AgCu6O8 (space group Fm-3m) / r2SCAN / density 5.38 g/cc / E_hull (compound itself excluded from the hull) 86 meV atom⁻¹ / E_coh per atom 3.83 eV/atom / total DOS at the Fermi energy 0.48 per eV per atom